First-principles data

We ran r2SCAN+U on AcUZrO6 (P-31c, #163) and found that its E_form is -3.71 eV atom⁻¹.

We ran r2SCAN meta-GGA on Y6Ru5In (Cmmm) and found that its unscreened free-electron (Drude) plasma energy is 3.86 eV, its minimum principal-axis bare plasma energy ħω_p,min is 3.49 eV, its position of the lowest plasmon resonance is 11.15 eV, its −ε′/ε″ (633 nm) is 0.38, its solar-weighted absorptance of an optically thick sample is 41 % and its VLT (10 nm film) is 39 %.

When AgCu2PS4 (110) covered by NbAs (101) is calculated with r2SCAN+rVV10, the smallest cross-interface atomic separation is 2.37 angstrom and the interfacial dipole shift is -0.358 eV.

We ran Boltzmann equation in r2SCAN+rVV10 on Ga4SnSb2Se (I-42m, #121) and found that its coherence fraction κ_C/(κ_P + κ_C) at 300 K from r2SCAN BTE calculations is 0.88 %, its κ_L,max/κ_L,min at 300 K (r2SCAN, BTE) is 1.21, its r2SCAN BTE phonon thermal conductivity κ_ph in the direction of poorest heat conduction at 300 K is 9.62 W m-1 K-1, its r2SCAN+vdW average phonon linewidth-to-frequency ratio at 300 K is 0.8 % and its average lattice thermal conductivity at 300 K from the Boltzmann transport equation with r2SCAN is 10.98 W m-1 K-1.

We ran HSE06 hybrid DFT on CuGaTe2 (110)/cubic CdSe (110) and found that its VBO (CuGaTe2 − CdSe) is 1.20 eV.

When the (01-12) surface plane of Ba3(AsO4)2 (R-3m, #166) (O-terminated, with Ba beneath) is calculated with r2SCAN meta-GGA, the out-of-plane displacement of outer oxygen atoms (positive away from the slab centre) is 0.14 angstrom.

When Cu13Al3 (Amm2) is calculated with r2SCAN meta-GGA, the Cu-3d N(E_F) per eV per Cu atom is 0.10 and the Al-3p N(E_F) per eV per Al atom is 0.45.

We ran r2SCAN+U on Tb5V2O12 (P-1) and found that its hole effective mass along a is 3.5 m_0.

When LaMn2CmO6 (Pmc2_1, #26) is calculated with r2SCAN+U shifted to the HSE06 gap, the refractive index extrapolated to infinite wavelength is 2.38, the high-frequency relative permittivity is 5.64, the n at 589 nm is 2.61, the double refraction at long wavelengths is 0.123, the birefringence at 589 nm is 0.249 and the direct optical absorption onset E_onset at 1 μm⁻¹ is 2.43 eV.

When ScInSe2 (R-3m) is calculated with r2SCAN with spin–orbit coupling (remark: The undoped crystal's own electrons and holes change the coefficient by 10 μV/K or more up to 10¹⁹ per cm³ at 600 K and up to 10¹⁹ at 900 K, and the second set's often at heavier doping and lower temperature too. Those values hang on the gap, and on giving electrons and holes the same relaxation time. r2SCAN usually makes a gap too narrow. HSE06 gives these bands a gap of 0.44 eV), the thermopower S (undoped, a direction, 600 K) is -28 μV/K, the thermopower S (undoped, a direction, 900 K) is -35 μV/K, the Seebeck coefficient S_c of the undoped material at 300 K is 421 μV/K, the Seebeck coefficient S_c of the undoped material at 600 K is 242 μV/K and the Seebeck coefficient S_c of the undoped material at 900 K is 186 μV/K.

As measured, In2Te3 (F-43m) has a formation enthalpy of -47.4 kcal/mol (298 K, combustion calorimetry). We ran rev-vdW-DF2 on Bi2Te3-type In2Te3 and found that its E_form is -0.24 eV atom⁻¹.

We ran r2SCAN meta-GGA on Ag3PtF7 (Cm, #8) and found that its refractive index for light polarized along the b axis is 1.878, its refractive index n for polarisation along θ = 69° from z, φ = 180° from x is 1.887 and its refractive index n for polarisation along θ = 21° from z, φ = 0° from x is 1.973.

We ran r2SCAN meta-GGA on Ti4CN3 (Pm-3m) and found that its ρ_calc is 5.30 g/cm³, its E_compound − E_competing phases is 5 meV atom⁻¹, its crystal binding energy relative to isolated atoms is 6.82 eV atom⁻¹ and its DOS at the Fermi level is 0.36 per eV per atom.

When CI3F (Pnma, #62) (pressurized to 6 GPa) is calculated with rVV10, the theoretical minimum direct band gap is 1.406 eV.

When LaMg3Ag2 (P6/mmm, #191) is calculated with r2SCAN meta-GGA, the DOS(E_F) is 0.66 per eV per atom.

When Zn5SeTe4 (I-4, #82) is calculated with PET-MAD-S 1.6 (machine-learned potential), the VRH shear modulus G is 25.07 GPa, the modulus of elasticity (Hill average) is 64.24 GPa, the elastic tensor component C11 is 76.79 GPa, the elastic tensor component C12 is 31.77 GPa, the elastic tensor component C13 is 38.26 GPa and the elastic tensor component C33 is 70.12 GPa.

When Rb2EuCl4 (I4/mmm, #139) is calculated with r2SCAN+rVV10, the energy above the convex hull is 81 meV atom⁻¹, the crystal binding energy relative to isolated atoms is 3.78 eV atom⁻¹ and the ρ_calc is 3.08 g/cm³.

When Mg2HfIr2Ag (P4/mmm) is calculated with phonons alone in PBEsol, at 300 K, with spin-orbit coupling, the phonon-limited electrical resistivity at 300 K including spin-orbit coupling is 9.95 μΩ-cm and the electron mean free path at 300 K including spin-orbit coupling is 19.2 nm.

When Cu4Zr2Te5S (Cm, #8) ((001)-plane biaxial strain: +1.5%) is calculated with PET-OMAD-S (machine-learned potential), the average volume per atom is 23.8 A^3/atom.

We ran r2SCAN meta-GGA on AgZn7Al12 (R-3, #148) and found that its Ag-4d N(E_F) per eV per Ag atom is 0.066, its Zn-3d N(E_F) per eV per Zn atom is 0.016 and its Al-3p N(E_F) per eV per Al atom is 0.32.

We ran r2SCAN+rVV10 on amorphous Si53Mg31Sr16 oxide (remark: a learned potential made the glass; this method failed its lab check; its conductivities tend to be low) and found that its Allen–Feldman κ at 600 K is 0.980 W m-1 K-1.

We ran r2SCAN meta-GGA on BaSn2O3 (C2, #5) and found that its high-frequency relative permittivity is 4.98, its ionic dielectric constant ε_ion is 8.25, its index of refraction is 2.23, its optical birefringence is 0.039, its sub-bandgap reflectance is 0.145 and its electronic polarizability volume is 17.4 Å³ per formula unit.

When CsInP2Se7 (C2, #5) is calculated with r2SCAN+rVV10, the E_form is -0.50 eV atom⁻¹.

When TiRuRhIr (Pmmm, #47) is calculated with r2SCAN meta-GGA, the V_zz(Rh) is -4.03 ×10²¹ V/m² and the (V_xx − V_yy)/V_zz at the Rh site is 0.94.